[PBEsol] ordered In0.2Al0.8P0.4As0.6 (space group Cm), neutral vacant phosphorus site (Va(P)) (next to 2 Al and 2 In), vs. pure elements, 30 atoms/cell: E_f = 3.14 eV
[r²SCAN] largely disordered Mg on amorphous HfSiO4 with 7 O/nm² between them (remark: a learned potential made the glass): Φ_m,vac (separated metal slab) = 3.481 eV
[r²SCAN+U] CuMoF6 (space group I4/mmm): onset of opposite-spin states below the top of the valence band = 0.24 eV, E_CBM(opposite spin) − E_CBM = 1.37 eV
[HSE06] PbSn4SeTe4 (space group I4mm), (100) biaxial strain, ε = +1%: mean atomic volume = 32.5 A^3/atom
[r²SCAN+rVV10] C8H20NiO4P2S4 (space group P21/c): formation energy relative to the convex hull = 96 meV/atom, cohesion energy = 4.13 eV atom⁻¹, calculated density = 1.71 g/cc
[r²SCAN] monoclinic V6C5 (space group C2/m): lowest principal value of ρ_e-ph at 300 K from the r2SCAN functional = 25.39 μΩ cm, maximum-to-minimum directional resistivity ratio from the r²SCAN functional = 1.40, phonon contribution to the resistivity at 77 K (Ziman formula, r2SCAN meta-GGA) = 1.42 μΩ cm, temperature coefficient of resistivity (TCR) due to electron-phonon scattering at 300 K = 0.493 % per K, τ_Drude (300 K, r2SCAN) = 15.2 fs, intraband plasma energy at the r2SCAN level = 3.25 eV
[PBEsol] ordered Na0.5Li0.5BeAs (space group P-3m1): minimum optical phonon frequency ω_min at the Γ point (imaginary modes negative) = 74.68 1/cm, mean κ_lat (T = 300 K) = 5.773 W/mK, 300 K lattice thermal conductivity (LTC) transverse to the c axis = 8.026 W/mK, lattice thermal conductivity (κ_xx + κ_yy + κ_zz)/3 at 300 K with one isotope per element = 5.778 W/mK
[r²SCAN] Pr3SnN (space group Pm-3m): mean atomic volume = 25.8 A^3/atom